crystal; space group; theory; plasma frequency [eV]; rms Fermi velocity [×10⁵ m/s]; resistivity times mean free path [×10⁻¹⁶ Ω m²]; lowest plasma frequency [eV]; highest plasma frequency [eV]; resistivity times mean free path along best axis [×10⁻¹⁶ Ω m²]
BaPt3GaSi; Cmcm; r²SCAN; 4.36; 7.33; 20.6; 2.28; 5.81; 13.2
RhZn₃; Pmmn; r²SCAN; 5.59; 6.74; 11.0; 4.64; 6.56; 8.45
AsBa₂Pd₄Sn₃; P4̄m2; r²SCAN; 3.70; 5.05; 19.8; 2.26; 4.24; 14.8
Am; P6₃/mmc; r²SCAN; 2.41; 2.74; 24.6; 2.29; 2.64; 23.4
Li2CrTiSe4; P2/m; r²SCAN; 1.42; 2.26; 60.9; 0.44; 1.84; 41.2
C₃Cr₂Y₂; C2/m; r²SCAN; 2.15; 2.47; 27.4; 1.54; 2.95; 14.8
Rh₄RuTi₅; P4/mmm; r²SCAN; 4.93; 3.76; 7.93; 3.51; 5.51; 6.29
LaAu; Cmcm; r²SCAN; 4.02; 5.24; 17.0; 3.85; 4.22; 15.2